DFT results

Calculations on Hf2 N3 Zr2 [R3m] (+1.6% uniaxial strain along [0001]) with PET-MAD-S 1.6 (machine-learned potential) yield an E(ε) − E(0) of 3.137 meV/atom and a tension-positive uniaxial stress of 4.680 GPa. With PET-OMat-S (machine-learned potential), we obtain for WC-type NbN (-1% uniaxial strain along [11-20]) an E(ε) − E(0) of 1.740 meV/atom and a tension-positive uniaxial stress of -5.118 GPa. With MACE-MPA-0 (machine-learned potential), we obtain for ordered Ga$_{0.25}$Al$_{0.75}$Sb$_{0.25}$As$_{0.75}$ [P3m1] (+2.4% biaxial strain in the (0001) plane) an E(ε) − E(0) of 11.19 meV/atom and an average in-plane stress (tensile positive) of 2.863 GPa. Calculations on Ac2 O4 Zn1 [I4/mmm] (+0.5% biaxial strain in the (001) plane) with MACE-MPA-0+D3(BJ) (machine-learned potential) yield an E(ε) − E(0) of 0.572 meV/atom and an average in-plane stress (tensile positive) of 1.215 GPa. Calculations on ordered Ta$_2$V$_3$Ge$_{0.5}$Si$_{0.5}$ [P$\bar{3}$m1] (+2% biaxial strain in the (0001) plane, other dimensions held) with PET-OMAD-S (machine-learned potential) yield an E(ε) − E(0) of 13.89 meV/atom and an average in-plane stress (tensile positive) of 7.327 GPa. Calculations on beta-cristobalite SiO2 [I-42d] (+0.8% biaxial strain in the (001) plane) with r²SCAN yield an E(ε) − E(0) of -0.011 meV/atom and an average in-plane stress (tensile positive) of 0.325 GPa. Calculations on As3Cu2PY2Zn2 [Cm] (+2% equibiaxial strain in (001)) with GAM yield an E(ε) − E(0) of 4.430 meV/atom and an average in-plane stress (tensile positive) of 1.936 GPa. Calculations on Au1 Ga1 Ti1 [F$\bar{4}$3m] (-2.4% biaxial strain in the (001) plane) with r²SCAN yield an E(ε) − E(0) of 9.630 meV/atom and an average in-plane stress (tensile positive) of -3.396 GPa. With r²SCAN+D3(BJ)-ATM, we obtain for ordered HfS$_{1.5}$Se$_{0.5}$ [Pm] (-2.25% biaxial strain in the (100) plane, other dimensions held) an E(ε) − E(0) of 13.16 meV/atom and an average in-plane stress (tensile positive) of -4.199 GPa. Calculations on In2Al2P3Sb [R3m] (+1% biaxial strain in the (11-20) plane) with GGA-PBEsol yield an E(ε) − E(0) of 2.039 meV/atom and an average in-plane stress (tensile positive) of 1.303 GPa. With GFN1-xTB (tight binding), we obtain for B1 N1 [P$\bar{6}$m2] (+1.5% uniaxial strain along [0001]) an E(ε) − E(0) of 0.067 meV/atom and a tension-positive uniaxial stress of 0.145 GPa. Calculations on D022 TaPd3 [I4/mmm] (+1.6% uniaxial strain along [100]) with EAM (force field) yield an E(ε) − E(0) of -1.348 meV/atom and a tension-positive uniaxial stress of -1.624 GPa.